Calculated properties

formula & space group & system & functional & remark & result \\
\hline
TiAgAl2 & I-4m2 & - & DFT (r2SCAN) & - & mean density of states in a window of roughly ±0.2 eV centred on E$_{F}$ 0.724 states/eV per atom; Fermi-surface average of v$_{F}$ 4.120 10⁵ m/s; modulus of rigidity (Hill average) 54.93 GPa; E$_{VRH}$ 141.9 GPa; stiffness matrix element C11 171.3 GPa; stiffness matrix element C12 94.61 GPa \\
NbC$_{2}$ (niobium dicarbide) & P6/mmm, #191 & - & r2SCAN+D3(BJ) & - & mean density of states in a window of roughly ±0.2 eV centred on E$_{F}$ 0.433 states/eV per atom; Fermi-surface average of v$_{F}$ 8.493 10⁵ m/s \\
Mo$_{2}$NP & P$\bar{6}$m2, #187 & - & DFT (r2SCAN) & - & mean density of states in a window of roughly ±0.2 eV centred on E$_{F}$ 0.566 states/eV per atom; Fermi-surface average of v$_{F}$ 4.158 10⁵ m/s; orientationally averaged unscreened plasma frequency 4.994 eV; in-plane Drude plasma frequency 4.306 eV; Drude plasma energy ħω_p along the c axis 6.143 eV; orientation-averaged ρλ product 9.650 10⁻¹⁶ Ω m² \\
NaTl-type LiZn & Fd$\bar{3}$m, #227 & - & DFT (LDA) & - & mean density of states in a window of roughly ±0.2 eV centred on E$_{F}$ 0.296 states/eV per atom; Fermi-surface average of v$_{F}$ 10.29 10⁵ m/s \\
MgCu2-type ZrW$_{2}$ & - & -3.6% biaxial strain in the (001) plane & PW91 & - & mean density of states in a window of roughly ±0.2 eV centred on E$_{F}$ 0.477 states/eV per atom; total energy per atom referenced to zero strain 50.61 meV/atom; mean in-plane stress σ$_{∥}$ (positive = tensile) -12.43 GPa \\
(010)-oriented LiAuAsCl surface & Pmmn, #59 & 9.5 Å film & r2SCAN+SOC & - & mean density of states in a window of roughly ±0.2 eV centred on E$_{F}$ 0.123 states/eV per atom \\
shandite Ni$_{3}$Sn$_{2}$S$_{2}$ & - & - & DFT (r2SCAN) & - & mean density of states in a window of roughly ±0.2 eV centred on E$_{F}$ 0.437 states/eV per atom \\
PdNiSi$_{4}$ & P4/mmm, #123 & on the lattice of CoNiSi4 & DFT (PBEsol) & - & mean density of states in a window of roughly ±0.2 eV centred on E$_{F}$ 0.263 states/eV per atom; orientationally averaged unscreened plasma frequency 4.790 eV; in-plane Drude plasma frequency 4.631 eV; Drude plasma energy ħω_p along the c axis 5.094 eV; orientation-averaged ρλ product 16.29 10⁻¹⁶ Ω m²; basal-plane ρλ 17.86 10⁻¹⁶ Ω m² \\
TaWSi$_{4}$ & Cmmm, #65 & - & DFT (LDA) & - & mean density of states in a window of roughly ±0.2 eV centred on E$_{F}$ 0.236 states/eV per atom \\
Ta$_{2}$TiCN$_{2}$ & P$\bar{6}$m2, #187 & - & WC & - & mean density of states in a window of roughly ±0.2 eV centred on E$_{F}$ 0.697 states/eV per atom \\
L21 YCu$_{2}$In & - & - & DFT (LDA) & - & mean density of states in a window of roughly ±0.2 eV centred on E$_{F}$ 0.327 states/eV per atom; Fermi-surface average of v$_{F}$ 6.894 10⁵ m/s \\
anti-CdI2-type tantalum hemicarbide & - & - & DFT (PBEsol) & - & mean density of states in a window of roughly ±0.2 eV centred on E$_{F}$ 0.232 states/eV per atom; orientationally averaged unscreened plasma frequency 3.588 eV; in-plane Drude plasma frequency 3.457 eV; Drude plasma energy ħω_p along the c axis 3.838 eV; orientation-averaged ρλ product 22.70 10⁻¹⁶ Ω m²; basal-plane ρλ 24.40 10⁻¹⁶ Ω m² \\
L12 Ni3Ge & Pm-3m & - & DFT (r2SCAN) & doubtful: the average over energy may be far from the value at the Fermi level itself, and can even change the other way & mean density of states in a window of roughly ±0.2 eV centred on E$_{F}$ 0.574 states/eV per atom; Fermi-surface average of v$_{F}$ 1.542 10⁵ m/s \\
TiVW & Imma & on the lattice of ZrVW & DFT (PBE) & - & mean density of states in a window of roughly ±0.2 eV centred on E$_{F}$ 1.580 states/eV per atom \\
LaZn5 & P6/mmm & - & DFT (r2SCAN) & - & mean density of states in a window of roughly ±0.2 eV centred on E$_{F}$ 0.359 states/eV per atom \\
(001)-oriented MoSi2-type AlAu$_{2}$ surface & - & 4.4 Å film & DFT (PBEsol) & doubtful & mean density of states in a window of roughly ±0.2 eV centred on E$_{F}$ 0.369 states/eV per atom \\
rock-salt yttrium monoselenide & Fm$\bar{3}$m, #225 & +2% biaxial strain in the (001) plane & DFT (PBEsol) & - & mean density of states in a window of roughly ±0.2 eV centred on E$_{F}$ 0.508 states/eV per atom; Fermi-surface average of v$_{F}$ 8.176 10⁵ m/s; orientationally averaged unscreened plasma frequency 6.319 eV; in-plane Drude plasma frequency 6.264 eV; Drude plasma energy ħω_p along the c axis 6.429 eV; orientation-averaged ρλ product 10.75 10⁻¹⁶ Ω m² \\
LiRhIn$_{2}$ & Fm$\bar{3}$m, #225 & - & DFT (LDA) & - & mean density of states in a window of roughly ±0.2 eV centred on E$_{F}$ 0.368 states/eV per atom; Fermi-surface average of v$_{F}$ 9.023 10⁵ m/s \\
ordered Ta$_{0.5}$Nb$_{0.5}$W & P4/mmm, #123 & - & DFT (PBEsol) & - & mean density of states in a window of roughly ±0.2 eV centred on E$_{F}$ 0.644 states/eV per atom; Fermi-surface average of v$_{F}$ 7.068 10⁵ m/s; modulus of rigidity (Hill average) 83.98 GPa; E$_{VRH}$ 227.2 GPa; stiffness matrix element C11 365.7 GPa; stiffness matrix element C12 219.2 GPa \\
CuAl$_{3}$ & Cmmm, #65 & - & DFT (PBEsol) & - & mean density of states in a window of roughly ±0.2 eV centred on E$_{F}$ 0.349 states/eV per atom; Fermi-surface average of v$_{F}$ 10.36 10⁵ m/s; modulus of rigidity (Hill average) 43.65 GPa; E$_{VRH}$ 114.3 GPa; Poisson's ratio from the Hill-averaged bulk and shear moduli 0.310; polycrystalline longitudinal sound velocity 6.239 km s⁻¹ \\
ordered TiSi$_{0.5}$Ge$_{1.5}$ & C2, #5 & - & DFT (r2SCAN) & - & mean density of states in a window of roughly ±0.2 eV centred on E$_{F}$ 0.339 states/eV per atom \\
LaNi2P2 & I4/mmm & - & WC & - & mean density of states in a window of roughly ±0.2 eV centred on E$_{F}$ 0.365 states/eV per atom \\
NaCl-type scandium antimonide & - & +1% biaxial strain in the (110) plane, other dimensions held & DFT (PBEsol) & - & mean density of states in a window of roughly ±0.2 eV centred on E$_{F}$ 0.184 states/eV per atom; Fermi-surface average of v$_{F}$ 6.764 10⁵ m/s; orientationally averaged unscreened plasma frequency 2.935 eV; orientation-averaged ρλ product 39.49 10⁻¹⁶ Ω m²; total energy per atom referenced to zero strain 2.501 meV/atom; mean in-plane stress σ$_{∥}$ (positive = tensile) 1.608 GPa \\
Cu3Sn & Fm-3m & on the lattice of Cu3Al & DFT (PBE) & - & mean density of states in a window of roughly ±0.2 eV centred on E$_{F}$ 0.191 states/eV per atom; Fermi-surface average of v$_{F}$ 13.14 10⁵ m/s \\
Hf$_{2}$Si (dihafnium silicide) & I4/mcm, #140 & on the lattice of Hf2Ge & DFT (LDA) & - & mean density of states in a window of roughly ±0.2 eV centred on E$_{F}$ 0.455 states/eV per atom \\
RhCo & P$\bar{6}$m2, #187 & +1% biaxial strain in the (0001) plane & DFT (PBEsol) & - & mean density of states in a window of roughly ±0.2 eV centred on E$_{F}$ 1.157 states/eV per atom; Fermi-surface average of v$_{F}$ 3.434 10⁵ m/s; spin polarisation near the Fermi level -17.77 %; highest spin magnetic moment among all atomic sites 1.979 Bohr magnetons \\
Mo$_{3}$Ag & Cmmm, #65 & - & DFT (PBE) & - & mean density of states in a window of roughly ±0.2 eV centred on E$_{F}$ 0.694 states/eV per atom; Fermi-surface average of v$_{F}$ 5.595 10⁵ m/s \\
YB$_{6}$ (yttrium hexaboride) & Pm$\bar{3}$m, #221 & at 10 GPa & DFT (r2SCAN) & - & mean density of states in a window of roughly ±0.2 eV centred on E$_{F}$ 0.112 states/eV per atom \\
hcp scandium & P6$_{3}$/mmc, #194 & - & DFT (PBEsol) & - & mean density of states in a window of roughly ±0.2 eV centred on E$_{F}$ 1.916 states/eV per atom; Fermi-surface average of v$_{F}$ 2.446 10⁵ m/s; orientationally averaged unscreened plasma frequency 3.962 eV; in-plane Drude plasma frequency 3.221 eV; Drude plasma energy ħω_p along the c axis 5.132 eV; orientation-averaged ρλ product 8.633 10⁻¹⁶ Ω m² \\
fluorite-type lanthanum dihydride & - & +2% biaxial strain in the (001) plane & PBE+SOC & - & mean density of states in a window of roughly ±0.2 eV centred on E$_{F}$ 0.326 states/eV per atom; Fermi-surface average of v$_{F}$ 4.976 10⁵ m/s \\
ZrWAl6 & P4/mmm & - & DFT (PBE) & - & mean density of states in a window of roughly ±0.2 eV centred on E$_{F}$ 0.359 states/eV per atom \\
TiMo$_{2}$CN$_{2}$ & P$\bar{6}$m2, #187 & - & DFT (PBEsol) & - & mean density of states in a window of roughly ±0.2 eV centred on E$_{F}$ 0.355 states/eV per atom; modulus of rigidity (Hill average) 238.3 GPa; E$_{VRH}$ 581.6 GPa; stiffness matrix element C11 635.6 GPa; stiffness matrix element C12 216.0 GPa; stiffness matrix element C13 147.3 GPa \\